Task: estimate the r2SCAN result for Mg5NiAg6 (Immm).
Answer: unit cell volume 411.6 Å³, number of formula units Z 2 and volume per atom 17.15 Å³

Q: What does PBEsol give for AgLiCl2 (R-3m)?
A: The unit cell volume (hexagonal axes) is 221.8 Å³ and the number of atoms in the cell is 12.

Task: estimate the PBEsol result for Ca3ZnAl3Ge2 (P-62m).
Answer: unit cell volume 183.0 Å³ and number of atoms in the cell 9

Q: What does PBEsol give for La3Ni4In2 (C2/m)?
A: The unit cell volume is 371.9 Å³ and the number of atoms in the cell is 18.

Task: estimate the r2SCAN result for GeTa4O12 (I-4).
Answer: unit cell volume (Z = 2) 441.3 Å³

Task: estimate the PET-OMAD-S (machine-learned potential) result for TiAg (P4/mmm).
Answer: unit cell volume (Z = 1) 32.46 Å³

Task: estimate the PBEsol result for YC2 (P6/mmm).
Answer: unit cell volume 28.93 Å³ and number of atoms in the cell 3

Q: What does r2SCAN+rVV10 give for SrZrSi2O7 (P21/c)?
A: The unit cell volume (44 atoms) is 583.0 Å³.

Task: estimate the r2SCAN result for TaMnCoGa (F-43m).
Answer: unit cell volume 204.8 Å³ and number of formula units Z 4

Q: What does PET-MAD-S 1.6 (machine-learned potential) give for Ca2OS (I-42d)?
A: The unit cell volume (16 atoms) is 325.9 Å³.

Task: estimate the r2SCAN result for GaAl5 (P-3m1).
Answer: unit cell volume 96.26 Å³ and number of formula units Z 1

Q: What does SOGGA give for BaTa2O6 (Pbam)?
A: The unit cell volume is 245.5 Å³ and the number of formula units Z is 2.

Task: estimate the SevenNet-l3i5+D3(BJ) (machine-learned potential) result for C20H10I8O4 (P-1).
Answer: unit cell volume 676.4 Å³ and number of formula units Z 1

Task: estimate the r2SCAN+rVV10 result for NbCo2CdP3 (P3m1).
Answer: unit cell volume 1110 Å³ and number of atoms in the cell 77

Q: What does SevenNet-l3i5 (machine-learned potential) give for CaZn3O4 (Cm)?
A: The unit cell volume (16 atoms) is 218.6 Å³.

Task: estimate the r2SCAN result for BaPd2Au3 (P6/mmm).
Answer: unit cell volume 125.0 Å³ and number of formula units Z 1

Q: What does EAM (force field) give for Co7Cu (Imm2)?
A: The unit cell volume is 179.3 Å³, the number of atoms in the cell is 16 and the volume per atom is 11.21 Å³.

Task: estimate the PBEsol result for MgZn4S2Se3 (R3m).
Answer: unit cell volume (hexagonal axes) 652.9 Å³, number of formula units Z 3 and volume per atom 21.76 Å³

Q: What does PET-MAD-S 1.6 (machine-learned potential) give for layered LiRhO2?
A: The unit cell volume (hexagonal axes) is 111.9 Å³ and the number of atoms in the cell is 12.

Task: estimate the r2SCAN+D3(BJ) result for TiSe3 (P21/m).
Answer: unit cell volume (8 atoms) 172.6 Å³

Task: estimate the r2SCAN result for NbW2PdSi5 (Cm).
Answer: unit cell volume (18 atoms) 256.7 Å³

Task: estimate the MACE-MPA-0+D3(BJ) (machine-learned potential) result for AlVO4 (Cmmm).
Answer: unit cell volume (12 atoms) 113.6 Å³ and volume per atom 9.469 Å³

Task: estimate the PBE+D3(BJ) result for InGaS2 (P-6m2).
Answer: unit cell volume 191.0 Å³ and number of formula units Z 2

Q: What does PBEsol give for Ba4Ag2O (P21/m)?
A: The unit cell volume (Z = 2) is 518.5 Å³ and the volume per atom is 37.04 Å³.

Q: What does MACE-MPA-0 (machine-learned potential) give for stillwellite-type PbBPO5?
A: The unit cell volume (Z = 3) is 297.3 Å³ and the volume per atom is 12.39 Å³.

Task: estimate the HISS result for TaTiMo2 (Cmmm).
Answer: unit cell volume 129.2 Å³, number of formula units Z 2 and volume per atom 16.15 Å³

Task: estimate the r2SCAN+rVV10 result for CsK3Se2 (Pn-3m).
Answer: unit cell volume (12 atoms) 487.3 Å³

Task: estimate the PBEsol result for NaO3 (Imm2).
Answer: unit cell volume 101.9 Å³ and number of atoms in the cell 8

Task: estimate the r2SCAN result for BaAu4Al4 (I4/m).
Answer: unit cell volume 379.1 Å³, number of atoms in the cell 18 and volume per atom 21.06 Å³

Task: estimate the PET-OMat-S (machine-learned potential) result for Ti3Mo2C2N3 (R3m).
Answer: unit cell volume (hexagonal axes) 300.2 Å³, number of atoms in the cell 30 and volume per atom 10.01 Å³

Q: What does PBEsol give for BaHfSe3 (I4/mcm)?
A: The unit cell volume is 539.2 Å³ and the number of formula units Z is 4.

Q: What does MACE-MPA-0 (machine-learned potential) give for ZrScN2 (P4/mmm)?
A: The unit cell volume is 47.24 Å³ and the number of formula units Z is 1.